Calculated properties

* diamond (111) with mixed Cl/F/H termination (1/3 ML each) under +2% strain: HSE ionisation potential 6.79 eV, electron affinity 1.60 eV
* 3C-SiC(111) C face with a mixed CN/Sb (2:1) termination at a strain of −1%: r2SCAN ionisation potential 8.92 eV, electron affinity 7.27 eV